{"formula": "CdHg4S5", "sg": "P3m1", "xc": "PET-OMat-S (machine-learned potential)", "unit cell volume [Å³]": 536.9, "number of formula units Z": 2}
{"formula": "TaMo₃S₈", "sg": "Imm2", "xc": "DFT-LDA", "conventional cell volume (24 atoms) [Å³]": 410.2}
{"formula": "LiTlSe", "sg": "P4/nmm", "xc": "r2SCAN+rVV10", "conventional cell volume (Z = 2) [Å³]": 141.6, "volume per atom [Å³]": 23.60}
{"formula": "Sc₂SnN₃", "sg": "Immm", "xc": "r2SCAN+SOC", "unit cell volume (Z = 2) [Å³]": 147.3}
{"formula": "Cd₂HgSSe₂", "sg": "Cmc2₁", "xc": "r2SCAN+D3(BJ)-ATM", "cell volume (Z = 4) [Å³]": 660.8, "volume per atom [Å³]": 27.53}
{"formula": "GaAlO₃", "sg": "R3m", "xc": "DFT (PBE)", "unit cell volume (hexagonal axes, Z = 3) [Å³]": 168.8, "volume per atom [Å³]": 11.25}
{"formula": "anatase titanium dioxide", "sg": "I4₁/amd", "xc": "DFT (PBEsol)", "volume of the conventional unit cell (12 atoms) [Å³]": 136.2}
{"formula": "Pb₆Bi₃IBr₂", "sg": "C2/m", "xc": "HSE06 hybrid DFT", "volume of the conventional unit cell [Å³]": 859.3, "number of atoms in the cell": 24}